First-principles data

Crystal  Functional  Remark  Overall thermal conductivity λ at room temperature [W m-1 K-1]  Charge-carrier thermal conductivity at room temperature [W m-1 K-1]  Lattice thermal conductivity at room temperature [W m-1 K-1]
ZrW metallic glass (atomic ratio Zr:W = 73:27)  DFT-r2SCAN  a learned potential made the glass; this method failed its lab check  5.76  5.21  0.55
TaTi metallic glass (atomic ratio Ta:Ti = 76:24)  DFT-r2SCAN  a learned potential made the glass; some cells are partly ordered; this method failed its lab check  5.43  4.95  0.48